DFT results

At the r2SCAN+rVV10 level, KAg2P (P4/nmm) (remark: without LO-TO splitting) shows a highest optical phonon frequency at Γ of 304 1/cm.
At the r2SCAN+rVV10 level, Al(N3)Cl2 (C2/m) (remark: without LO-TO splitting) shows a highest optical phonon frequency at Γ of 2317 1/cm.
According to PET-OMAD-S (machine-learned potential), antiperovskite CdCNi3 (Pm-3m) (remark: without LO-TO splitting) has a highest optical phonon frequency at Γ of 559 1/cm.
According to PET-OMat-S (machine-learned potential), B2 MgLa (under uniaxial strain of +1% in the [001] direction) (remark: without LO-TO splitting) has a highest optical phonon frequency at Γ of 193 1/cm.